DFT results

When Sr2HfSnO6 (P21/c) is calculated with r2SCAN, the 46 component of the elastic stiffness tensor in Voigt notation is 0.8 GPa.
We ran r2SCAN on NbZnGa2 (No. 123) and found that its V_zz at the Nb nucleus is 0.94 ×10²¹ V/m², its EFG asymmetry parameter η at the Nb site is 0.00, its unsigned quadrupole coupling constant (QCC) of Nb is 7.28 MHz, its maximum niobium nuclear quadrupole resonance (NQR) frequency is 1.21 MHz, its V_zz at the Zn nucleus is 4.25 ×10²¹ V/m² and its EFG asymmetry parameter η at the Zn site is 0.00.
When Sn6P2Se3S (No. 12) is calculated with r2SCAN+rVV10, the free-carrier plasma frequency is 4.17 eV, the rms Fermi velocity ⟨v_F²⟩^(1/2) is 6.65 ×10⁵ m/s, the λ × ρ_0 is 20.3 ×10⁻¹⁶ Ω m², the minimum unscreened plasma frequency is 3.60 eV, the largest intraband plasma frequency is 4.43 eV and the ρλ product along the best axis is 18.2 ×10⁻¹⁶ Ω m².
When SrCa2Al (P4/mmm) is calculated with PET-OMat-S (machine-learned potential) (remark: without LO-TO splitting), the maximum zone-center phonon frequency (no LO-TO splitting) is 197 cm-1.
When the O 1s core level of TiSn3O8 (No. 71) (reference: IrO2, in space group 136) is calculated with r2SCAN, the binding energy relative to the valence band maximum is 528.40 eV, the core-level ΔE_b is -1.60 eV, the initial-state contribution to the binding energy shift is -3.08 eV and the screening correction to the initial-state core-level shift is 1.48 eV.
We ran r2SCAN+rVV10 on SeF (No. 1) and found that its electron effective mass m* is 1.30 m₀.
We ran r2SCAN on Co5Rh4 (I4/mmm) and found that its in-plane strain for the best match to the InP(001) substrate without symmetry breaking is 7.2 %, its smallest commensurate supercell area on InP(001) with strain ≤ 2% is 105 Å², its misfit strain for the best simple symmetry-preserving match to InP(001) is 7.2 % and its lattice mismatch strain with the InP(001) substrate at the best simple match is 7.2 %.
We ran r2SCAN on Y2Cu4GaAl3 (P-4m2) and found that its bulk modulus B_0 is 101 GPa.
When FeCoGe4 (I422) is calculated with r2SCAN, the ΔE_f is 0.1 eV per atom.
When Pb substituting for Si (9-fold site) in BaRh6Si4 (P-6m2) (1 in 12) is calculated with HSE06 (remark: doubtful: it includes the strain energy of another functional's geometry), the substitutional energy is 3.6 eV.
When BaCuO4 (No. 2) is calculated with MS0, the ΔE_f is -1.3 eV per atom.
We ran r2SCAN on CdZnSSe (No. 160) (under uniaxial strain of -4.5% in the [0001] direction) and found that its mean atomic volume is 24 A^3/atom.